Simulation summary

crystal & space group & system & method & remark & result \\
\hline
ordered Ba$_{0.5}$Ca$_{0.5}$O & P6$_{3}$/mmc, no. 194 & - & HISS & - & θ$_{D}$ from elastic constants 408.8 K \\
As$_{4}$Ba$_{3}$Si$_{2}$ & C2/c, no. 15 & - & TASK & - & calculated energy band gap 1.64 eV \\
LiAgF4 & Cmc21 & - & DD-r2SCANH with spin-orbit coupling & - & calculated energy band gap 5.33 eV \\
PtPdSi$_{4}$ (platinum palladium silicide) & P4/mmm, no. 123 & - & DFT (LDA) & - & volume per atom 15.7 Å³ per atom \\
Cs$_{2}$PtNpO$_{6}$ (cesium platinum neptunium oxide) & I4/mmm, no. 139 & - & DFT (r2SCAN) & - & volume per atom 18.8 Å³ per atom \\
MgAgAs-type GePtTi & - & - & DFT (r2SCAN) & doubtful & direction-averaged optical dielectric constant 17.45; orientationally averaged refractive index in the long-wavelength limit 4.177 \\
GaSiAsTe & P3m1 & - & r2SCAN+rVV10 and r2SCAN & - & maximum squared thickness-shear coupling factor 0.7 %; max. e31,f (clamped film) 0.15 C m⁻²; maximum piezoelectric energy-harvesting figure of merit (FOM) 0.2 GPa \\
NaPrSe$_{2}$ (sodium praseodymium selenide) & R$\bar{3}$m, no. 166 & - & r2SCAN+rVV10 & 4f levels left out & calculated slope of the minimum direct gap vs. ln(V/V$_{0}$) 2.13 eV; bulk modulus 38.8 GPa \\
BaSr$_{2}$FeO$_{5}$ (barium strontium iron oxide) & Immm, no. 71 & - & r2SCAN+U & - & modulus of elasticity in shear 40.1 GPa; Young's modulus 107 GPa; negative ratio of transverse to axial strain 0.33; mass per unit volume 5.56 g/cm³; bulk modulus 108 GPa; universal anisotropic index 2.5 \\
Fd-3m Ge(111) on P63/mmc CaIn2P2(0001) & - & - & r2SCAN+rVV10 with HSE06 band edges & - & valence band offset E$_{v}$(Ge) − E$_{v}$(CaIn$_{2}$P$_{2}$) 0.264 eV; conduction band offset E$_{c}$(Ge) − E$_{c}$(CaIn$_{2}$P$_{2}$) -0.206 eV \\
W(110) on IrO2(100) (rutile structure) & - & - & r2SCAN+rVV10 & this method failed its lab check & ideal work of separation (W$_{sep}$) 4.65 J m-2; min(W$_{sep}$, 2γ_metal) 4.65 J m-2; equilibrium contact angle 79 ° \\
BaZn$_{2}$N$_{2}$ (barium zinc nitride) & P$\bar{3}$m1, no. 164 & - & hybrid DFT (HSE06) & - & E$_{f}$ -0.17 eV atom⁻¹ \\
BeZn$_{2}$Te$_{3}$ (beryllium zinc telluride) & P3m1, no. 156 & at 2 gigapascals & hybrid DFT (HSE06) & without LO-TO splitting & highest Γ-point phonon frequency 490 cm-1 \\
YPtSn intermetallic & P$\bar{6}$2m, no. 189 & (0001) face, terminated by Y$_{3}$Pt over Pt$_{2}$Sn$_{3}$ & DFT (r2SCAN) & - & electron work function 3.15 eV \\
Sr2BiPoO6 & P21/c & - & DFT (r2SCAN) & - & CIELAB lightness 44; CIELAB a* -5; b* (CIELAB color) -5; chroma C* 7 \\
Ga$_{2}$SnTe (gallium tin telluride) & I$\bar{4}$2d, no. 122 & - & G0W0 from r2SCAN (with r2SCAN's spin-orbit coupling added) & - & calculated direct bandgap E$_{g}$,dir (G0W0 with SOC) 0.48 eV; smallest vertical gap minus band gap by single-shot GW including spin-orbit effects 0.00 eV \\
NbNiTe$_{5}$ (niobium nickel telluride) & Cmcm, no. 63 & - & r2SCAN+rVV10 & - & bulk modulus K 38 GPa \\
ErVB$_{4}$ (erbium vanadium boride) & Pbam, no. 55 & - & DFT (r2SCAN) & - & unscreened plasma energy of the conduction electrons 1.89 eV; minimum principal-axis bare plasma energy ħω_p,min 1.45 eV; energy of the lowest-lying plasmon 20.61 eV; fraction of incident sunlight absorbed by an opaque specimen 50 %; visible light transmittance of a 10 nm film 26 %; hyperbolic bandwidth 0.00 eV \\
K$_{2}$SrCeSe$_{4}$ (potassium strontium cerium selenide) & P2/m, no. 10 & T/K = 300 & r2SCAN+rVV10 & - & frequency ω at which the normalized cumulative κ$_{L}$ reaches 50% 57 cm-1; frequency ω at which the normalized cumulative κ$_{L}$ reaches 90% 121 cm-1 \\
Ag$_{2}$S$_{3}$SeSnSr & P1, no. 1 & +0.75% [010] uniaxial strain & optPBE-vdW & - & strain energy per atom 0.084 meV/atom; uniaxial stress σ (positive in tension) 0.186 GPa \\
MgPdF6 & R-3 & (10-10) surface, 5.8 Å film & DFT-PBEsol & - & electron work function 9.28 eV \\
Pr2Mn2O3Se2 & I4/mmm & - & DFT (r2SCAN) & - & highest lattice vibrational frequency 545 cm-1; frequency of the highest longitudinal optical (LO) mode at the Γ point 530 cm-1; first moment of the normalized phonon density of states 219 cm-1; Debye temperature from the mean lattice vibrational frequency 420 K; largest phonon band gap 0 cm-1; zero-point vibrational energy (ZPVE) 40.7 meV/atom \\
C16H13BrOS & Cc & - & r2SCAN+rVV10 & - & O-site V$_{zz}$ -17.3 ×10²¹ V/m²; (V$_{xx}$ − V$_{yy}$)/V$_{zz}$ at the O site 0.14; magnitude of the O quadrupole coupling constant 10.7 MHz; highest zero-field quadrupole resonance frequency of the O nuclei 3.20 MHz; S-site V$_{zz}$ -22.0 ×10²¹ V/m²; (V$_{xx}$ − V$_{yy}$)/V$_{zz}$ at the S site 0.81 \\
BiInTe$_{2}$ (bismuth indium telluride) & R3m, no. 160 & T/K = 300 & r2SCAN+rVV10 & - & lattice contribution to the thermal conductivity 0.58 W/mK; lattice thermal conductivity κ$_{l}$ in the absence of isotopic disorder 0.58 W/mK; κ$_{L}$ at 100 nm grain size 0.52 W/mK; thermal diffusivity due to phonons 0.48 mm²/s; volumetric heat capacity at constant volume 1.20 MJ/(m³ K); heat-capacity-weighted anharmonic phonon linewidth as a percentage of frequency 4.7 \\
RbKMoS$_{4}$ (rubidium potassium molybdenum sulfide) & P2$_{1}$/m, no. 11 & - & r2SCAN+rVV10 & - & E$_{f}$ -1.12 eV atom⁻¹ \\
NbCoB$_{2}$ (niobium cobalt boride) & Pnma, no. 62 & - & DFT (r2SCAN) & - & Nb 4d electron count per atom (filled states) 4.1; occupied Nb 4d band center relative to the Fermi level -3.74 eV; Co 3d electron count per atom (filled states) 7.7; occupied Co 3d band center relative to the Fermi level -2.83 eV; B 2p electron count per atom (filled states) 2.6; occupied B 2p band center relative to the Fermi level -5.00 eV \\
Cl$_{6}$CsSbSr & P312, no. 149 & - & r2SCAN+rVV10 & - & Cs-site V$_{zz}$ -1.24 ×10²¹ V/m²; (V$_{xx}$ − V$_{yy}$)/V$_{zz}$ at the Cs site 0.00; magnitude of the Cs quadrupole coupling constant 0.103 MHz; highest zero-field quadrupole resonance frequency of the Cs nuclei 0.022 MHz; Sr-site V$_{zz}$ 2.07 ×10²¹ V/m²; (V$_{xx}$ − V$_{yy}$)/V$_{zz}$ at the Sr site 0.00 \\
AgAl$_{3}$As$_{2}$Se$_{2}$ & P$\bar{4}$m2, no. 115 & Se antisite on the As site (SeAs) & r2SCAN with HSE06 band edges & - & (0/+) CTL above the VBM 2.03 eV; (0/+) CTL below the CBM 0.03 eV \\
CoNi$_{2}$Pt intermetallic & P4/mmm, no. 123 & - & DFT (r2SCAN) & - & (V$_{xx}$ − V$_{yy}$)/V$_{zz}$ at the Co site 0.00; Ni-site V$_{zz}$ -1.57 ×10²¹ V/m²; (V$_{xx}$ − V$_{yy}$)/V$_{zz}$ at the Ni site 0.70 \\
MgAg$_{2}$MnO$_{4}$ (magnesium silver manganese oxide) & P2/m, no. 10 & under biaxial strain of -2.25% in the (001) plane & DFT-PBEsol & - & maximum site-projected spin moment 2.490 μ_B; strain energy per atom 9.932 meV/atom; mean in-plane stress (negative in compression) -6.364 GPa \\
MgCr$_{2}$SnSe$_{6}$ (magnesium chromium tin selenide) & R3, no. 146 & - & DFT (r2SCAN) & - & hull distance 82 meV/atom; atomisation energy per atom 3.48 eV atom⁻¹; mass per unit volume 5.40 g/cm³; formation energy per atom including spin-orbit coupling -0.766 eV atom⁻¹ \\
Fe$_{4}$C (iron carbide) & Cmmm, no. 65 & - & DFT (r2SCAN) & - & volume per atom 10.6 Å³ per atom \\